Calculated properties

1. HfMgN2 in I4_1/amd, Al at the Hf position (AlHf): a hydrogen-like model (on r2SCAN's band mass) (remark: a hydrogen-like estimate) energy of the defect's acceptor level (E_VBM = 0) 0.00 eV, deepest defect transition level, from the nearer of the VBM and CBM 0.00 eV
2. Sr12Al14O33 (S12A7) in I-4, Zn at the Al position (ZnAl): r2SCAN, against HSE06's band edges energy of the defect's acceptor level (E_VBM = 0) 1.22 eV, deepest defect transition level, from the nearer of the VBM and CBM 1.22 eV, defect emission peak energy 0.39 eV, classical capture barrier 0.03 eV